First-principles data

Task: estimate the r2SCAN+rVV10 shifted to the HSE06 gap result for CaAu2Br8 [I422].
Answer: n_o(589 nm) 2.45 and refractive index n_c at 589 nm 4.26